Simulation summary

formula & symmetry & system & functional & remark & net spin moment [μ_B/atom] \\
\hline
VAlO3(110) surface & P2_1/m, monoclinic & 10.4 Å thin film & SCAN+rVV10 & not the ground state & 0.40 \\
Co2Pd5Ni5 & C2/m, monoclinic & - & optPBE-vdW & - & 0.72 \\
Ti2(CN2)N2 & Immm, orthorhombic & - & r²SCAN+rVV10 & - & 0.00 \\
CuAgIrBr6 & R3, rhombohedral & - & r²SCAN+D3(BJ) & - & 0.11 \\
Ba6Y6RhPd24Zn8 & Amm2 & - & r2SCAN meta-GGA & - & 0.00 \\
Ba3EuIr2O9 & C2/c, monoclinic & - & r2SCAN meta-GGA & - & 0.33 \\
IrSF & C2/m, monoclinic & - & r²SCAN+rVV10 & - & 0.00 \\
bixbyite Sc2O3 & - & - & r2SCAN meta-GGA & - & 0.00 \\
KCeCoS3 & Cmcm, orthorhombic & - & r2SCAN meta-GGA & - & 0.00 \\
Ba5Sr3Au2 & Ibam & - & r2SCAN meta-GGA & - & 0.01 \\
La2Mn3ZnSi4 & P-4m2, tetragonal & - & r2SCAN meta-GGA & - & 0.81 \\
TiMnRhIr & F-43m, cubic & - & r2SCAN meta-GGA & - & 1.24 \\